Crystal, Symmetry, Case, Functional, Result
Pt3TeS2Se3, P3m1, "neutral Pt-on-Se antisite (site 2 of 3), 36-atom cell", rVV10, DOS within ~0.4 eV of EF 0.304 states/eV per atom
tetragonal Ge4IrPd, P4/mmm, -, MACE-MPA-0 (machine-learned potential), elastic constant C44 16.75 GPa; Poisson's ratio from the Hill-averaged bulk and shear moduli 0.435; aggregate compressional wave velocity VP 3.882 km s⁻¹; polycrystalline transverse sound velocity 1.316 km s⁻¹; θD from the mean sound velocity 169.7 K